At the r2SCAN+rVV10 level, CaMg₂P₂ (P-3m1, #164) shows a volume of the unit cell (5 atoms) of 106.8 Å³.

At the r2SCAN meta-GGA level, Ra₂InO₃Cl (P4/nmm, #129) shows a volume of the unit cell of 287.3 Å³, a number of formula units Z of 2 and a volume per atom of 20.52 Å³.

According to r2SCAN meta-GGA, Sr₂MnCu₃Ge₄ (P-4m2, #115) has a volume of the unit cell of 188.9 Å³ and a number of formula units Z of 1.

According to r2SCAN+U+rVV10, Al₄V₂O₉ (P-3c1, #165) has a volume of the unit cell (30 atoms) of 270.9 Å³.